Calculated properties

Formula & Space group & Theory & Result \\
\hline
orthorhombic Ca$_{6}$Pb$_{5}$ & No. 71 & r2SCAN+rVV10 & unit cell volume (22 atoms) 689.7 Å³ \\
hexagonal AuAg$_{3}$ & No. 187 & EAM (force field) & unit cell volume (4 atoms) 68.15 Å³ \\
SnGe3S4 & C2/m & GGA-PBEsol & unit cell volume 322.1 Å³; number of formula units Z 2 \\
orthorhombic TaRh$_{2}$ & No. 65 & PET-MAD-S 1.6 (machine-learned potential) & unit cell volume 179.3 Å³; number of atoms in the cell 12 \\